First-principles data

Q: What does r2SCAN+rVV10 give for orthorhombic Li2Tl2GeTe4 (space group Ibam, #72)?
A: The unit cell volume is 1107 Å³ and the number of atoms in the cell is 36.

Task: estimate the r2SCAN result for tetragonal In2GaAlAs4 (space group P-4m2, #115).
Answer: cell volume V 204.0 Å³ and number of atoms in the cell 8

Task: estimate the HSEsol result for orthorhombic MgCuPtZn3 (space group Amm2, #38).
Answer: volume of the conventional unit cell (12 atoms) 184.1 Å³

Q: What does MACE-MPA-0 (machine-learned potential) give for tetragonal Fe2MnPt2Ni (space group P4mm, #99) (remark: not the ground state)?
A: The cell volume V is 81.53 Å³, the number of atoms in the cell is 6 and the volume per atom is 13.59 Å³.